Calculated properties

compound; space group; method; remark; result; experiment
MoRe3Al2B4; Amm2; hybrid DFT (HSE06); -; mass density 12.03 g/cm³; -
RbNbS3; P63mc, No. 186; HSEsol; -; "calculated E_g^dir 0.90 eV; mass density 3.53 g/cm³; energy relative to the most stable decomposition products 89 meV per atom"; -
BaAg2S2; R-3m, No. 166; DD-RSH-CAM with spin-orbit coupling; -; calculated band gap 2.1 eV; -
galena (PbS); Fm-3m; DFT (PBEsol); doubtful; coefficient of linear expansion at 300 K averaged over the three principal axes 20.72 ppm/°C; linear thermal expansion coefficient 20.3 10⁻⁶/K (cubic)
K3InP2; Ibam, No. 72; hybrid DFT (HSE06); -; "calculated E_g^dir 1.52 eV; mass density 2.56 g/cm³"; density 2.58 g/cm³ (orthorhombic, X-ray density)
CdMo3S4; P1, No. 1; DFT (r2SCAN); -; volume per atom 19 A^3/atom; -
Hf3Ni3Sb4; I-43d; DFT (r2SCAN); -; "mass density 10.76 g/cm³; atomisation energy per atom 4.93 eV atom⁻¹"; -
GdTa4C5; C2/m, No. 12; DFT (r2SCAN); -; "mass density 13.08 g/cm³; atomisation energy per atom 8.00 eV atom⁻¹; N(E_F) 0.29 per eV per atom"; -
Li2Th(CN2)3; P6322, No. 182; DFT (r2SCAN); -; "highest Γ-point phonon frequency without LO–TO splitting 2236 cm^-1; wavenumber of the most intense Raman band in the 120–400 cm⁻¹ region 265 cm^-1; dS/dΩ of the strongest Raman line within 120–400 cm⁻¹ 316.8 10⁻⁹ per cm and steradian; total Raman efficiency S_tot in the 120–400 cm⁻¹ window without LO lines 681.5 10⁻⁹ per cm and steradian; area of the most intense Raman band in the 120–400 cm⁻¹ range as a percentage of the full-spectrum area 31 %"; -
Mg2SnF6; P-31m, No. 162; DFT (r2SCAN); -; volume per atom 14 A^3/atom; -
LuAlF6; P21/m, No. 11; DFT (r2SCAN); -; net magnetization 0.0 μ_B/atom; -
HgMgSeTe; Pmm2, No. 25; PBE0; -; calculated band gap 1.9 eV; -